| compound | space group | system | theory | remark | result |
|---|---|---|---|---|---|
| Hf$_4$B$_2$GeZn | No. 187 | - | WC | - | density of states within about 0.2 eV of the Fermi energy 0.606 states/eV per atom |
| Zr in place of Co at the interface of CoSi2(001) on Si(001), sevenfold | - | 1.69×10¹⁴ per cm² | r2SCAN | another sort of site lies lower; the contact is strongly strained; a lone dopant may differ; an idealized interface; this method failed its lab check | E(solute at interface) − E(solute in bulk CoSi$_2$) -3.19 eV |
| C$_8$H$_8$N$_2$ | No. 19 | - | r²SCAN+rVV10 | - | C 2p electron count per atom (filled states) 2.8; occupied C 2p band center relative to the valence band maximum -4.78 eV; H 1s electron count per atom (filled states) 0.7; occupied H 1s band center relative to the valence band maximum -5.79 eV; N 2p electron count per atom (filled states) 3.4; occupied N 2p band center relative to the valence band maximum -5.06 eV |
| CsLiUF8 | I-4 | - | r2SCAN | - | ΔH$_f$ -3.39 eV per atom |